DFT results

| Crystal | Space group | Case | Functional | Remark | Result | expt. |
|---|---|---|---|---|---|---|
| stishovite (SiO$_{2}$) | P4$_{2}$/mnm | at 2.5 GPa | PBEsol | - | (V − V$_{0}$)/V$_{0}$ -0.847 % | - |
| KLiO (potassium lithium oxide) | P4/nmm | - | the Bethe-Salpeter equation (on r²SCAN's bands) | - | lowest singlet exciton binding energy from the Bethe–Salpeter equation 0.710 eV; E(first bright exciton) − E(S$_{1}$) 0.000 meV; offset above S$_{1}$ of the lowest singlet exciton that is not optically dark 0.000 meV; total oscillator strength per unit volume of the lowest-energy bright exciton 2.14 per nm³; oscillator strength of the first bright exciton along its strongest polarization direction 3.2 per nm³; exciton singlet–triplet splitting 87.7 meV | - |
| V-W-Re compound V$_{6}$WRe | Pm$\bar{3}$ | - | r²SCAN | - | G 33 GPa; Young's modulus 96 GPa | - |
| Na5Ni3O8 | C2/m | - | r²SCAN | - | ρ 4.37 g/cm3; formation energy ΔE$_{cp}$ relative to the most competing phases 43 meV per atom; energy of cohesion 3.97 eV/atom | - |
| PdTe$_{2}$ (palladium telluride) | P$\bar{3}$m1 | +2.4% biaxial strain in the (0001) plane | RPBE | - | calculated VBM–CBM gap 0.00 eV | unstrained PdTe2 (C6, P-3m1): band gap 0 eV (a metal, no gap) |
| Dy-Pt-Au-In compound Dy$_{2}$PtAu$_{3}$In$_{2}$ | P$\bar{4}$m2 | - | PBE | 4f moments left out | net magnetization 0.00 Bohr magnetons per atom | - |
| Hf$_{2}$NbCN$_{2}$ | P$\bar{3}$m1 | - | r²SCAN | - | softest optical mode frequency at q = 0 (negative if unstable) 115.2 cm^-1 | - |
| Ca-Au compound Ca$_{5}$Au$_{2}$ | C2/c | - | r²SCAN+rVV10 | - | plasma frequency maximized over polarization directions 3.10 eV; difference between the maximum and minimum plasma frequencies 0.36 eV | - |
| LuOF | P4$_{2}$/mmc | - | HSE06 | - | calculated VBM–CBM gap 6.72 eV | - |
| Fe$_{2}$V$_{3}$O$_{8}$ (iron vanadium oxide) | Cmc2$_{1}$ | - | r²SCAN+U+rVV10 | - | net magnetization 0.00 Bohr magnetons per atom | - |
| Rb2Mn3GeF12 | R-3m | - | PBE+U | - | formation energy from the elements -2.97 eV/atom | - |
| ScCu2 | I4/mmm | - | r²SCAN | - | cell volume per atom 14.9 Å^3/atom | - |
| MgNi$_{11}$H$_{6}$ (magnesium nickel hydride) | P31m | - | PBE | - | formation energy from the elements -0.03 eV/atom | - |
| Au$_{3}$Mo$_{4}$F$_{32}$ (gold molybdenum fluoride) | P$\bar{1}$ | - | r²SCAN+U | - | formation energy from the elements -2.12 eV/atom | - |
| Ag$_{2}$CoSe$_{2}$ (silver cobalt selenide) | Ibam | - | r²SCAN | - | cell volume per atom 19.8 Å^3/atom | - |
| MgAl2S4 | P63mc | - | r²SCAN+rVV10, averaged at 300 K | - | direction-averaged hole mass 2.37 m_e | - |
| BaTl2Bi2Se2 | R-3m | - | HSE06 with spin-orbit coupling | - | HSE06+SOC band gap 0.25 eV; HSE06 topologically non-trivial gap 0.25 eV | - |
| HfTiNbN$_{3}$ (hafnium titanium niobium nitride) | I4mm | - | r²SCAN | - | cell volume per atom 10.7 Å^3/atom | - |
| Li$_{3}$CrO$_{3}$F | Pm$\bar{3}$m | - | r²SCAN+U | the magnetic order is undecided | maximum atomic magnetic moment μ$_{max}$ 1.84 μ_B; spontaneous magnetization 0.00 T; spin polarization ratio at the Fermi energy (absolute value) 0.0 %; energy by which FM order is favored over the best competing order -4 meV per magnetic atom | - |
| Ba$_{2}$Sc$_{2}$O$_{5}$ (barium scandium oxide) | Ima2 | compare: mixture | LDA against the same mixture | - | energy above the competing phase assemblage in the local-density approximation 41 meV per atom | - |
| InBP$_{2}$ | P3m1 | on the lattice of GaBP2 | PBE | - | softest optical mode frequency at q = 0 (negative if unstable) -38.35 cm^-1 | - |
| LiSnN (lithium tin nitride) | R$\bar{3}$m | - | r²SCAN | - | net magnetization 0.00 Bohr magnetons per atom | - |
| In4SiO4 | I41/a | - | G0W0 with spin-orbit coupling | - | calculated VBM–CBM gap 0.97 eV | - |
| beryllium-doped BAs with a dopant concentration of 10^18.83 cm⁻³, annealed at 600 °C after growth at 900 °C, an anion share of 0 and a hydrogen partial pressure of 10^−1 bar | - | - | HSE (25% exact exchange, 33% in cubic BN) defect energies in mass action | - | log10 of the hole concentration in cm⁻³ 18.83; dopant chemical potential relative to saturation -0.117 eV | - |